{"compound": "SrBiO3", "space_group": "P21/c", "method": "the RPA on a reaction (on r2SCAN's orbitals)", "mean discharge potential against lithium with a lower cut-off of 1.5 V from the random-phase approximation (RPA) [V]": 2.08}